| crystal | symmetry | case | theory | result |
|---|---|---|---|---|
| W5Ta6Ti | Immm, no. 71 | - | DFT (r2SCAN) | width of the hyperbolic frequency range 0.00 eV; mean imaginary part of the interband dielectric function from 800 to 2500 nm 41 |
| Ga2ZnBa8 | C2/m, no. 12 | (110)-oriented surface, 11.0 Å slab | DFT (PBEsol) | work function 2.36 eV |
| TiZnBr6 | R-3, no. 148 | - | PET-MAD-S 1.6 (machine-learned potential) | Hill shear modulus 15.13 GPa; Hill-averaged Young's modulus 38.40 GPa; single-crystal elastic constant C11 43.94 GPa; single-crystal elastic constant C12 13.22 GPa; single-crystal elastic constant C13 18.22 GPa; single-crystal elastic constant C33 70.00 GPa |
| Au3Pd3Mn2 | Immm, no. 71 | - | DFT (r2SCAN) | Mn 3d partial density of states at the Fermi level per eV per Mn atom 0.15; Pd 4d partial density of states at the Fermi level per eV per Pd atom 0.19; Au 5d partial density of states at the Fermi level per eV per Au atom 0.045 |